compound; symmetry; system; functional; result
V9S8; P1; (001) surface, ending in V2S2 over 2 S, from the bulk band edges; DFT (r2SCAN); surface electron affinity χ 4.15 eV
EuSnP; P4/nmm; -; r²SCAN+rVV10; magnetic moment per atom 2.24 Bohr magnetons per atom
PbZr3O8; I-42m; -; DFT (r2SCAN); "oxygen 2p occupation number per atom 4.9; barycentre of the filled part of the O 2p band referenced to the valence band edge E_v -2.00 eV"
RbBCl4; P-42_1c, #114; -; r²SCAN+rVV10; "in-plane electron effective mass m*_ab 0.93 m0; m_e*[001] 0.75 m0"
ZrFe5B2; Immm; -; DFT (r2SCAN); "⟨q_Bader⟩(Zr) 1.67 e; ⟨q_Bader⟩(Fe) 0.07 e; ⟨q_Bader⟩(B) -1.02 e"
SnEuSeTe; R-3m, #166; -; DFT (PBEsol); "elastic stiffness constant C33 67.58 GPa; elastic stiffness constant C44 42.57 GPa; largest single-site spin moment (m_max) 6.815 Bohr magnetons; polycrystalline Poisson's ratio ν (Hill average) 0.272; longitudinal wave velocity of the polycrystalline aggregate 3.451 km s⁻¹; transverse acoustic velocity v_T in polycrystalline form 1.930 km s⁻¹"
Sr2Sn(Se4)(OH)6·6H2O; P-1, #2; holes; HSE06 with spin–orbit coupling; "300 K Seebeck coefficient when doped to 1e+18 carriers per cubic centimeter 642 μV K⁻¹; 300 K Seebeck coefficient when doped to 1e+19 carriers per cubic centimeter 444 μV K⁻¹; 300 K Seebeck coefficient when doped to 1e+20 carriers per cubic centimeter 248 μV K⁻¹; 300 K Seebeck coefficient when doped to 1e+21 carriers per cubic centimeter 81 μV K⁻¹"
Hf2GeN; P6_3/mmc, #194; -; DFT (r2SCAN); "V_zz at the Hf nucleus 2.10 ×10²¹ V/m²; Hf quadrupolar asymmetry parameter η_Q 0.00; size of the Hf NMR quadrupolar coupling C_Q 171 MHz; Hf NQR frequency ν_NQR (highest line) 36.6 MHz; V_zz at the Ge nucleus -15.7 ×10²¹ V/m²; Ge quadrupolar asymmetry parameter η_Q 0.00"
N4H14S2O8; P-1, #2; -; r²SCAN+rVV10; "C11 67.2 GPa; C12 16.2 GPa; C13 22.0 GPa; C22 59.6 GPa; C23 19.8 GPa; C33 34.7 GPa"
Na2KAs; Fm-3m, #225; -; r²SCAN+rVV10; cell volume per atom 24.2 A^3/atom
Al6FeGe2; P-62m, #189; -; r²SCAN with spin–orbit coupling; "Fe orbital moment for magnetization along the c axis 0.014 Bohr magnetons; orbital moment μ_L of Fe for spins parallel to the a axis 0.022 Bohr magnetons"
La2YRh4Ga3; P-4m2; -; DFT (r2SCAN); D(E_F) 0.64 per eV per atom